DFT results

* Cd2Mn2O7 (space group Fd-3m): r²SCAN (remark: another spin order may be lower) total magnetic moment 4.00 μB per formula unit